With PBEsol+DMFT at 600 K with a fixed double counting, we obtain for YMn2Ge2 [I4/mmm] a DMFT magnetic-ion character of the band-edge states (lesser of the two edge values, 0 if there is no gap or a broad band defines it) of 0.00 % and a site-averaged persistent magnetic moment μ_Mn in DMFT of 3.02 μB.